{"formula": "InGaBi2", "sg": "R3m", "xc": "DFT-r2SCAN", "unit cell volume (hexagonal axes) [Å³]": 1695, "number of atoms in the cell": 48}